Simulation summary

Compound & Symmetry & System & Method & ΔH_sol(F on C site) [eV] & Solution energy of F on the C site at saturation [eV] & Volume change per F atom substituting for C [Å^3] \\
\hline
Ta2VC2 & R-3m, #166 & single fluorine impurity atom & r2SCAN & -1.69 & 2.61 & 3.2 \\